First-principles data

1. Tl2ZnSnF6 (space group R-3): DFT-r2SCAN ΔEf -2.22 eV per atom
2. rhombohedral aluminum carbide (space group R-3m, rhombohedral), CB electrons: r2SCAN with spin–orbit coupling Seebeck coefficient (1e+18 cm⁻³ doping, 900 K) -672 μV/K, Seebeck coefficient (1e+19 cm⁻³ doping, 900 K) -474 μV/K, Seebeck coefficient (1e+20 cm⁻³ doping, 900 K) -278 μV/K, Seebeck coefficient (1e+21 cm⁻³ doping, 900 K) -96 μV/K
3. TiCoB (space group P-62m): DFT-r2SCAN (remark: metallic, and in good metals electrons carry most of the heat) Pugh's ratio B/G 1.40, longitudinal speed of sound 8.73 km s⁻¹, shear wave velocity 5.28 km s⁻¹, average speed of sound 5.84 km s⁻¹, Debye temp. 804 K, κL,min 2.3 W/mK
4. C14H14B2N2O12Pt (space group P-1, triclinic), under 6 GPa pressure: rVV10 (remark: doubtful: the cell isn't fully relaxed) lowest Γ-point phonon frequency excluding acoustic modes (imaginary reported as negative) 48.58 cm-1